Simulation summary

| Crystal | Space group | System | Method | Remark | Result |
|---|---|---|---|---|---|
| Cs2Pd2USe4 | C2/m | - | r²SCAN+rVV10 | - | states at Fermi level with spin-orbit coupling 0.67 per eV per atom |
| La5Sn2C2 | #55 | - | r²SCAN | - | states at the Fermi level 0.29 per eV per atom |
| Mg2Sn2As3P(31-1) surface | #5 | - | r²SCAN+rVV10 | - | surface energy 0.8 J/m² |
| CsTlTaCl6 | P3m1 | - | r²SCAN | - | lattice constant a 7.109 Å; lattice constant c 5.996 Å; density 4.625 g/cm³; mean distance to the nearest neighbour 2.628 Å; shortest distance from Tl to its first shell of neighbours 3.248 Å; longest distance from Tl to its first shell of neighbours 3.565 Å |
| monoclinic LaPt2Ge2(10-1) surface | #14 | Pt termination above La (out of LaGe) and Ge | r²SCAN | - | work function 3.1 eV |
| C14H14Cl2N4Zn | #4 | - | r²SCAN+rVV10 | - | energy above hull 222 meV/atom; cohesive energy 4.81 eV/atom; density 1.72 g/cm³ |
| Mg2Ru4Al3 | I4/mmm | - | r²SCAN | - | volume 15 Å³ per atom |
| Ruddlesden-Popper Ba2PbO4 | #139 | n-type carriers | r²SCAN with spin–orbit coupling | - | Seebeck coefficient at 900 K (doping 1e+18 per cm³) -549 μV/K; Seebeck coefficient at 900 K (doping 1e+19 per cm³) -352 μV/K; Seebeck coefficient at 900 K (doping 1e+20 per cm³) -173 μV/K; Seebeck coefficient at 900 K (doping 1e+21 per cm³) -68 μV/K |
| AgH4MoNO4 | I-4 | - | r²SCAN+D3(BJ) | doubtful | hole mass (harmonic mean over directions) 6.552 m_e |
| LaRhPtIn2 | #129 | - | r²SCAN | - | formation energy -0.8 eV per atom |
| Ta9V3Nb2 | P1 | - | PET-OMat-S (machine-learned potential) | - | bulk modulus 180 GPa |
| K2BaSnTe4 | #121 | - | r²SCAN with spin–orbit coupling | - | valence split off energy 0.44 eV; valence spin splitting 11 meV; valence spin splitting coefficient α 0.26 eV Å; conduction spin splitting 0.00 meV |